When a (101)-oriented tetragonal Ag1 Li5 Sb2 surface (space group No. 115) is calculated with r²SCAN (remark: may be polar), the surface energy is 0.61 J/m2. When a (210)-oriented tetragonal As2 Ni4 Y1 surface (space group No. 136) (without spin polarization) is calculated with r²SCAN, the surface energy is 1.54 J/m2.